r2SCAN+SOC gives Ti8PbO9 (titanium lead oxide) (R3m) (far configuration) (remark: doubtful: it includes the strain energy of another functional's geometry) a defect–defect interaction energy (negative if attractive) of -0.396 eV.

PBEsol gives Y3Ag3Al7Ge (yttrium silver aluminum germanide) (P1) (far configuration) (remark: doubtful: the reference from which the result counts may be unsound) a defect–defect interaction energy (negative if attractive) of 0.107 eV.